Compound & Space group & Functional & Result & experiment \\
\hline
Hg2WTe2O8 & No. 15 & DFT-HSE06 & ΔE_f -1.14 eV per atom & - \\
LiBF4 & I-4 & r2SCAN+rVV10 & calculated density 1.96 g/cc; E_hull (compound itself excluded from the hull) 33 meV atom⁻¹; crystal binding energy relative to isolated atoms 5.08 eV per atom & LiBF4 (P3121): density = 1.967 g/cm³ \\
RbZn4As3 & P4/mmm & r2SCAN+rVV10 & calculated density 5.42 g/cc; E_hull (compound itself excluded from the hull) -18 meV atom⁻¹; crystal binding energy relative to isolated atoms 2.48 eV per atom & - \\
Ga2AlN3 & R3 & PET-MAD-S 1.6 (machine-learned potential) & ΔE_f -1.00 eV per atom & - \\